Q: What does r²SCAN with HSE06 band edges give for the Ni/AlN (000-1) metal-semiconductor junction (remark: this method failed its lab check)?
A: The electron barrier height is 3.25 eV and the hole barrier height is 2.35 eV.

Task: estimate the r²SCAN with HSE06 band edges result for Ni2Ge on InGaAs2(110) (remark: this method failed a lab check: a barrier's change between two contacts on one III–V crystal; this method failed a lab check: a barrier's change between two nitrides or other such compounds on Si or Ge).
Answer: electron barrier height -0.18 eV and hole barrier height 0.70 eV